First-principles data

## CoFeNi2 (P4/mmm)
PBEsol results
total spin moment: 5.64 μB/formula unit

## Fe4Mo2O9 (P-1)
r2SCANh results
remark: the magnetic order is undecided
total spin moment: 1.00 μB/formula unit

## AsFe4P (Imma)
rev-vdW-DF2 results
remark: not the ground state
net magnetic moment: 5.50 μB per formula unit

## MnNb2O6 (manganese niobate) (Pbcn)
RPBE results
remark: in its own antiferromagnetic order
net moment m per formula unit: 0.00 Bohr magnetons